DFT results

We ran VASP (LDA) on GaAs (Zn knock-on, strain +0.3%) and found that its activation barrier for pair recombination is 0.213 eV and its relaxation volume Ω$_{rel}$ of the pair is -5.44 Å³.
We ran DFT-r2SCAN on Hg3Te2Cl2 (I213) and found that its crystal density is 7.28 g/cc, its E$_{hull}$ (compound itself excluded from the hull) is -47 meV per atom and its crystal binding energy relative to isolated atoms is 1.75 eV per atom. As measured, it has a density of 7.12 g/cm³ (powder).